{"formula": "(01-12)-oriented GeN3Sr3 surface", "sg": "R-3, #148", "case": "top layer Sr, then N, from the bulk band edges", "xc": "DFT-HSE06", "surface electron affinity (EA) [eV]": 2.39}